With r2SCAN meta-GGA, we obtain for orthorhombic NiGe a share of the positive part of the expansion at 300 K that modes with a negative Grüneisen parameter cancel, by r2SCAN of 0.00 %, a mean linear thermal expansion at 300 K in the full quasi-harmonic approximation by r2SCAN of 13.2 10⁻⁶/K and a thermal stress on silicon for each kelvin (from the expansion by r2SCAN) of 2.52 MPa/K. With r2SCAN meta-GGA, we obtain for zinc-blende MgS a share of the positive part of the expansion at 300 K that modes with a negative Grüneisen parameter cancel, by r2SCAN of 31 % and a mean linear thermal expansion at 300 K in the full quasi-harmonic approximation by r2SCAN of 5.7 10⁻⁶/K. Experiment gives MgS (cubic, Fm-3m) a linear thermal expansion coefficient of 14.6 10⁻⁶/K.